First-principles data

Within r²SCAN+U, monoclinic KCaCrO₄ (P2₁/m) is found to have an electron effective mass m* of 4.60 m_0.
Mg2GeI6 (P-31m) (at 300 K) was studied in r²SCAN+rVV10, where its κ_L along a in a single 100 nm grain equals 1.6 W/m·K, its lattice thermal conductivity along the b axis within a single 100 nm grain equals 1.6 W/m·K and its lattice contribution to the thermal conductivity along c within one grain of size 100 nm equals 0.41 W/m·K.
tetragonal Ti₂NiIr₂CuGa₂ (P-4m2) was studied in DFT (r2SCAN), where its nearest-neighbour Ir–Ga distance equals 2.61 angstrom, its nearest-neighbour Ni–Ga distance equals 2.61 angstrom, its nearest-neighbour Ti–Ir distance equals 2.61 angstrom, its nearest-neighbour Ti–Ni distance equals 2.61 angstrom and its nearest-neighbour Cu–Ga distance equals 2.62 angstrom.
layered perovskite RbLaNb₂O₇ (Imma) was studied in DFT (r2SCAN), where its average Bader volume of Rb equals 27.7 Å^3, its average Bader volume of La equals 17.2 Å^3, its average Bader volume of Nb equals 9.3 Å^3 and its average Bader volume of O equals 14.9 Å^3.
Within r²SCAN+rVV10, monoclinic Rh₂VTe₆ (C2/m) is found to have a tellurium 5p occupation number per atom of 4.1 and a centroid of the occupied Te 5p PDOS (E_F = 0) of -3.11 eV.
tetragonal RbNaZn₂P₂ (P4mm) was studied in MS1, where its volume per atom equals 23 A^3/atom.
Within r²SCAN+rVV10, triclinic ReBr₂Cl₃ (P-1) is found to have a calculated E_gap with SO coupling of 0.00 eV.
Within r²SCAN + spin-orbit coupling, electrons in Ge4SeS3 (P-1) is found to have a Seebeck coefficient at 900 K and a carrier concentration of 1e+18 cm⁻³ of -696 μV K⁻¹, a Seebeck coefficient at 900 K and a carrier concentration of 1e+19 cm⁻³ of -502 μV K⁻¹, a Seebeck coefficient at 900 K and a carrier concentration of 1e+20 cm⁻³ of -306 μV K⁻¹ and a Seebeck coefficient at 900 K and a carrier concentration of 1e+21 cm⁻³ of -121 μV K⁻¹.
Within r²SCAN+U, AgMnF5 (C2/c) is found to have a main component V_zz of the EFG tensor at Ag of 6.50 ×10²¹ V/m², an asymmetry parameter of the electric field gradient at Ag of 0.72, a main component V_zz of the EFG tensor at Mn of -2.67 ×10²¹ V/m², an asymmetry parameter of the electric field gradient at Mn of 0.54, a magnitude of e²qQ/h at the Mn site of 21.3 MHz and a highest Mn NQR frequency of 6.08 MHz.
Within r²SCAN+U, monoclinic cobalt trifluoride (CoF₃) (C2) is found to have a bulk modulus B_0 of 37 GPa.
trigonal Sr₂NiRh₂ (P-3m1) was studied in DFT (r2SCAN), where its bulk modulus B_0 equals 38 GPa.
tetragonal Sc₂PdAg (P4/mmm) was studied in rMS-RPBEl, where its volume per atom equals 19 A^3/atom.